Calculated properties

tetragonal yttrium magnesium sulfide (Y8MgS4) in I4/m; r2SCAN+rVV10; elastic tensor component C11 108 GPa; elastic tensor component C12 37.8 GPa; elastic tensor component C13 38.9 GPa; elastic tensor component C33 124 GPa; elastic tensor component C44 47.6 GPa; elastic tensor component C66 32.2 GPa
monoclinic CaAl2SiO6 in C2/c; DFT (r2SCAN); elastic tensor component C11 103 GPa; elastic tensor component C12 60.2 GPa; elastic tensor component C13 33.9 GPa; elastic tensor component C22 68.6 GPa; elastic tensor component C23 22.9 GPa; elastic tensor component C33 182 GPa
Y4Bi2AsS in P2/m; r2SCAN+rVV10; elastic tensor component C46 18.2 GPa
orthorhombic vanadium chromium boride (VCrB4) in Immm; DFT (r2SCAN); elastic tensor component C44 184 GPa; elastic tensor component C55 191 GPa; elastic tensor component C66 274 GPa
orthorhombic barium aluminum germanide (Ba4AlGe3) in Pmm2; DFT (r2SCAN); elastic tensor component C11 63.9 GPa; elastic tensor component C12 17.5 GPa; elastic tensor component C13 12.1 GPa; elastic tensor component C22 62.5 GPa; elastic tensor component C23 22.2 GPa; elastic tensor component C33 46.5 GPa
cubic TaNiGa intermetallic in F-43m; DFT (r2SCAN); elastic tensor component C11 306 GPa; elastic tensor component C12 121 GPa; elastic tensor component C44 108 GPa
Y2MoO4(SeO3)2 in P-1; DFT (r2SCAN); elastic tensor component C45 3.4 GPa; elastic tensor component C46 1.9 GPa; elastic tensor component C56 2.7 GPa
Nb2Cr3B4 in P21/c; DFT (r2SCAN); elastic tensor component C11 559 GPa; elastic tensor component C12 180 GPa; elastic tensor component C13 153 GPa; elastic tensor component C22 565 GPa; elastic tensor component C23 145 GPa; elastic tensor component C33 570 GPa
GaV3O9 in C2/c; DFT (r2SCAN); elastic tensor component C11 75.4 GPa; elastic tensor component C12 33.8 GPa; elastic tensor component C13 14.6 GPa; elastic tensor component C22 101 GPa; elastic tensor component C23 31.9 GPa; elastic tensor component C33 72.1 GPa
tetragonal yttrium iridium telluride (Y5IrTe4) in I4/mmm; r2SCAN+rVV10; elastic tensor component C11 105 GPa; elastic tensor component C12 61.4 GPa; elastic tensor component C13 36.0 GPa; elastic tensor component C33 111 GPa; elastic tensor component C44 29.2 GPa; elastic tensor component C66 77.6 GPa
monoclinic V2W3Mo intermetallic in C2/m; DFT (r2SCAN); elastic tensor component C44 95.4 GPa; elastic tensor component C55 95.3 GPa; elastic tensor component C66 86.7 GPa; elastic tensor component C15 -21.7 GPa; elastic tensor component C25 -1.4 GPa; elastic tensor component C35 22.3 GPa
monoclinic Y4Fe2Ga5 intermetallic in P2/m; DFT (r2SCAN); elastic tensor component C46 3.8 GPa